PET-OMAD-S (machine-learned potential) gives HfTi2NbN4 (P-6m2) a unit cell volume (Z = 1) of 80.80 Å³. PET-MAD-S 1.6 (machine-learned potential) predicts that Pd2AuCuSn4 (P-3m1) has a unit-cell volume of 163.5 Å³, a number of atoms in the cell of 8 and a volume per atom of 20.43 Å³. DFT-PBEsol gives Sc2SiTe (R-3m) a unit cell volume (hexagonal axes) of 265.8 Å³ and a number of formula units Z of 3. DFT (r2SCAN) gives ScGe3 (Cmcm) a unit cell volume of 295.6 Å³ and a number of formula units Z of 4. hybrid DFT (HSE06) gives TiMo3 (Fm-3m) a volume of the unit cell of 244.8 Å³, a number of atoms in the cell of 16 and a volume per atom of 15.30 Å³. r2SCAN+rVV10 predicts that UTe2Br (C2/m) has a unit cell volume (Z = 4) of 521.8 Å³ and a volume per atom of 32.61 Å³. r2SCAN+D3(BJ) predicts that YSI (R-3m) has a unit cell volume (hexagonal axes) of 562.5 Å³ and a number of atoms in the cell of 18. CHGNet 0.3.0 (machine-learned potential) predicts that ordered Ba0.5Ca0.5SnO3 (P4/mmm) has a conventional cell volume of 140.9 Å³ and a number of atoms in the cell of 10. PET-OMat-S (machine-learned potential) predicts that Sc3GaO6 (R3) has a unit cell volume (hexagonal axes) of 344.7 Å³ and a number of formula units Z of 3. HISS predicts that PtRhCuAl3 (Pmm2) has a cell volume of 96.48 Å³ and a number of atoms in the cell of 6. WC gives Ag2InGaGeO6 (C2) a volume of the unit cell of 300.2 Å³, a number of atoms in the cell of 22 and a volume per atom of 13.65 Å³. PBEsol+D3(BJ)-ATM gives rutile MgF2 (P4_2/mnm) a unit-cell volume (Z = 2) of 64.93 Å³ and a volume per atom of 10.82 Å³. PET-MAD-S 1.6 (machine-learned potential) predicts that Fr2AsOCl4F (I4mm) has a cell volume V (18 atoms) of 496.4 Å³ and a volume per atom of 27.58 Å³. vdW-DF predicts that TiOS (P3m1) has a unit cell volume (3 atoms) of 49.91 Å³ and a volume per atom of 16.64 Å³. DFT-PBEsol gives HfTiTe2 (P-62m) a cell volume V of 260.5 Å³, a number of formula units Z of 3 and a volume per atom of 21.71 Å³. DFT-PBEsol gives HfTiRh6 (P4/mmm) a unit-cell volume of 114.0 Å³, a number of formula units Z of 1 and a volume per atom of 14.25 Å³. DFT (r2SCAN) gives Sr2Pd3CuAs4 (P-4m2) a conventional cell volume (Z = 1) of 197.3 Å³. DFT (r2SCAN) gives Mg2AgAl (I4/mmm) a cell volume V (8 atoms) of 148.2 Å³. r2SCAN+rVV10 gives CeP (Fm-3m) a unit cell volume of 204.9 Å³ and a number of atoms in the cell of 8. PET-MAD-S 1.6 (machine-learned potential) predicts that BaWO3 (Pm-3m) has a unit cell volume (5 atoms) of 66.17 Å³ and a volume per atom of 13.23 Å³. PET-OMat-S (machine-learned potential) predicts that ordered CoPSe0.75S0.25 (R3) has a unit cell volume (hexagonal axes, 36 atoms) of 513.1 Å³. DFT-PBEsol gives B2 AlRu a volume of the unit cell of 26.47 Å³, a number of atoms in the cell of 2 and a volume per atom of 13.24 Å³. DFT (r2SCAN) predicts that SiGe2N4 (P2_1/m) has a unit-cell volume (Z = 2) of 163.5 Å³ and a volume per atom of 11.68 Å³. DFT-PBEsol predicts that Mo4Rh8Co3Ru (Cm) has a unit cell volume (Z = 2) of 422.3 Å³. MACE-MPA-0 (machine-learned potential) predicts that Ta6As5P (P-62m) has a unit-cell volume (Z = 1) of 203.9 Å³. DFT-PBEsol gives Au3Sn (Pmmn) a cell volume V (Z = 2) of 148.3 Å³. PET-MAD-S 1.6 (machine-learned potential) gives Rb2PtTe2 (Immm) a volume of the unit cell of 353.7 Å³ and a number of atoms in the cell of 10. DFT (r2SCAN) predicts that CsLiSeO4 (P31c) has a cell volume V of 251.2 Å³ and a number of formula units Z of 2. DFT-PBE predicts that Zn2InN (Cmcm) has a unit-cell volume (16 atoms) of 271.8 Å³. DFT-PBE gives In4Al2N3As3 (Cm) a conventional cell volume of 481.2 Å³ and a number of formula units Z of 2. DFT-PBEsol gives GdTlS2 (R-3m) a unit-cell volume (hexagonal axes) of 306.7 Å³ and a number of formula units Z of 3. PET-MAD-S 1.6 (machine-learned potential) gives PtHg2 (P4/mmm) a volume of the unit cell of 66.94 Å³ and a number of atoms in the cell of 3.